{"compound": "Si2N2O(110)/AlP(110)", "method": "r2SCAN+rVV10", "ideal work of separation (W_sep) [J m⁻²]": 1.35, "shortest interfacial contact distance [Å]": 1.84, "interface dipole potential [eV]": 0.346}
{"compound": "Cu(111)/BaSnF6(11-20)", "method": "r2SCAN+rVV10", "remark": "this method failed a lab check: work of separation", "ideal work of separation (W_sep) [J m⁻²]": 0.381}
{"compound": "Li(100)/LaZn5(11-21)", "method": "r2SCAN+rVV10", "ideal work of separation (W_sep) [J m⁻²]": 1.55, "shortest interfacial contact distance [Å]": 2.57, "work function of Li minus that of LaZn5 [eV]": -0.816}
{"compound": "Gd2BiO2(103)/PtCoO2(01-12)", "method": "r2SCAN+rVV10", "ideal work of separation (W_sep) [J m⁻²]": 1.53, "shortest interfacial contact distance [Å]": 1.92, "work function of Gd2BiO2 minus that of PtCoO2 [eV]": -1.13}
{"compound": "Fm-3m Ag(100) on C2/m TaSb2(20-1)", "method": "r2SCAN+rVV10", "ideal work of separation (W_sep) [J m⁻²]": 1.57, "shortest interfacial contact distance [Å]": 2.66, "work function of Ag minus that of TaSb2 [eV]": -0.588}
{"compound": "InGaN2(100) [wurtzite (11-20)]/Zn2SnO4(101) [spinel (111)]", "method": "r2SCAN+rVV10", "ideal work of separation (W_sep) [J m⁻²]": 1.70, "shortest interfacial contact distance [Å]": 1.90, "interface dipole potential [eV]": 1.18}
{"compound": "BiSe2(100)/Ca3BiN(110)", "method": "r2SCAN+rVV10", "ideal work of separation (W_sep) [J m⁻²]": 1.21, "shortest interfacial contact distance [Å]": 2.19}
{"compound": "6H SiC(0001)A/BP(111)B", "method": "r2SCAN+rVV10", "ideal work of separation (W_sep) [J m⁻²]": 5.60, "shortest interfacial contact distance [Å]": 1.83, "interface dipole potential [eV]": -1.12}
{"compound": "interface between Hf(0001) and HfO2(101) (tetragonal zirconia type)", "method": "r2SCAN+rVV10", "remark": "this method failed a lab check: a work of adhesion's change between two substrates", "separation work [J m⁻²]": 2.28, "metal–substrate work of adhesion Wa (not exceeding 2σ_metal) [J m⁻²]": 2.28, "wetting angle [°]": 87}
{"compound": "MgCl2(0001)/rhombohedral MoS2(0001)", "method": "r2SCAN+rVV10", "ideal work of separation (W_sep) [J m⁻²]": 0.218, "shortest interfacial contact distance [Å]": 3.48, "interface dipole potential [eV]": -0.0389}
{"compound": "TiSi2(021) [Cmcm]/HfS2(0001)", "method": "r2SCAN+rVV10", "remark": "this method failed a lab check: work of separation", "ideal work of separation (W_sep) [J m⁻²]": 0.33}
{"compound": "TiC(100)/CoO(100)", "method": "r2SCAN+rVV10", "remark": "this method failed a lab check: work of separation", "ideal work of separation (W_sep) [J m⁻²]": 3.08}
{"compound": "TiN(100)/NbTe4(100)", "method": "r2SCAN+rVV10", "ideal work of separation (W_sep) [J m⁻²]": 0.886, "shortest interfacial contact distance [Å]": 2.84, "work function of TiN minus that of NbTe4 [eV]": -2.03}
{"compound": "RbTbS2(10-14)/ScNiSb(110)", "method": "r2SCAN+rVV10", "ideal work of separation (W_sep) [J m⁻²]": 0.73, "shortest interfacial contact distance [Å]": 2.42, "interface dipole potential [eV]": -1.26}
{"compound": "P63/mmc Tc(0001) on Pnma NdBO3(011)", "method": "r2SCAN+rVV10", "remark": "this method failed a lab check: work of separation", "ideal work of separation (W_sep) [J m⁻²]": 0.93}
{"compound": "Gd3BiO3(001)/MoSe2(0001)", "method": "r2SCAN+rVV10", "ideal work of separation (W_sep) [J m⁻²]": 0.795, "shortest interfacial contact distance [Å]": 2.97}
{"compound": "BaMg2P2(0001)/CaF2(111)", "method": "r2SCAN+rVV10", "ideal work of separation (W_sep) [J m⁻²]": 0.51, "shortest interfacial contact distance [Å]": 2.03, "interface dipole potential [eV]": 0.85}
{"compound": "interface between Nb(110) and HfO2(100) (polar orthorhombic hafnia type)", "method": "r2SCAN+rVV10", "remark": "this method failed a lab check: a work of adhesion's change between two substrates", "separation work [J m⁻²]": 2.34, "metal–substrate work of adhesion Wa (not exceeding 2σ_metal) [J m⁻²]": 2.34, "wetting angle [°]": 93.3}
{"compound": "GaAs(110)/Mg3Sb2(0001)", "method": "r2SCAN+rVV10", "ideal work of separation (W_sep) [J m⁻²]": 0.813, "shortest interfacial contact distance [Å]": 2.57, "interface dipole potential [eV]": 1.24}
{"compound": "interface between In(101) and ilmenite-structured MgTiO3(0001)", "method": "r2SCAN+rVV10", "remark": "this method failed a lab check: a work of adhesion's change between two substrates", "separation work [J m⁻²]": 0.65, "metal–substrate work of adhesion Wa (not exceeding 2σ_metal) [J m⁻²]": 0.65, "wetting angle [°]": 75}
{"compound": "Pn-3m SiC2N4(100) on Fm-3m MgO(100)", "method": "r2SCAN+rVV10", "ideal work of separation (W_sep) [J m⁻²]": 1.27, "shortest interfacial contact distance [Å]": 1.67, "interface dipole potential [eV]": 3.45}
{"compound": "Fm-3m KI(100) on R-3c Ba3W2O9(01-12)", "method": "r2SCAN+rVV10", "ideal work of separation (W_sep) [J m⁻²]": 0.266, "shortest interfacial contact distance [Å]": 2.80, "interface dipole potential [eV]": 0.434}
{"compound": "Mo3Si(100)/Nb5Ge3(110)", "method": "r2SCAN+rVV10", "ideal work of separation (W_sep) [J m⁻²]": 4.69, "shortest interfacial contact distance [Å]": 2.52, "work function of Mo3Si minus that of Nb5Ge3 [eV]": 0.25}
{"compound": "TiSi2(010) [Cmcm]/TaN(11-20) [P-6m2]", "method": "r2SCAN+rVV10", "ideal work of separation (W_sep) [J m⁻²]": 3.49, "shortest interfacial contact distance [Å]": 1.99, "work function of TiSi2 minus that of TaN [eV]": -0.63}
{"compound": "DyH2(111)/Mo2GaC(10-10), lattice match 3", "method": "r2SCAN+rVV10", "ideal work of separation (W_sep) [J m⁻²]": 1.60, "shortest interfacial contact distance [Å]": 1.82, "work function of DyH2 minus that of Mo2GaC [eV]": -1.27}
{"compound": "LaH2(110)/RbCl(110)", "method": "r2SCAN+rVV10", "remark": "this method failed a lab check: work of separation", "ideal work of separation (W_sep) [J m⁻²]": 0.422}
{"compound": "orthorhombic BaTiO3(100)/K3P(0001)", "method": "r2SCAN+rVV10", "ideal work of separation (W_sep) [J m⁻²]": 1.09, "shortest interfacial contact distance [Å]": 2.38, "interface dipole potential [eV]": 1.87}
{"compound": "Cmcm Gd3NbO7(100) on Fm-3m Cs2TeCl6(110)", "method": "r2SCAN+rVV10", "ideal work of separation (W_sep) [J m⁻²]": 1.18, "shortest interfacial contact distance [Å]": 1.82, "interface dipole potential [eV]": -1.79}
{"compound": "ScS(100)/TiN(100)", "method": "r2SCAN+rVV10", "ideal work of separation (W_sep) [J m⁻²]": 1.03, "shortest interfacial contact distance [Å]": 2.22, "work function of ScS minus that of TiN [eV]": -0.125}
{"compound": "CuAlSe2(110)/CuInS2(110), lattice match 2", "method": "r2SCAN+rVV10", "ideal work of adhesion [J m⁻²]": 1.31, "shortest interfacial contact distance [Å]": 2.24, "interface dipole energy [eV]": 0.16}
{"compound": "Fm-3m CaF2(110) on Fdd2 Au2O3(010), fit 2", "method": "r2SCAN+rVV10", "ideal work of separation (W_sep) [J m⁻²]": 1.40, "shortest interfacial contact distance [Å]": 2.04, "interface dipole potential [eV]": -1.32}
{"compound": "BeTe(110)/Ba4Sb2O(001)", "method": "r2SCAN+rVV10", "ideal work of separation (W_sep) [J m⁻²]": 0.335, "shortest interfacial contact distance [Å]": 2.34, "interface dipole potential [eV]": 1.13}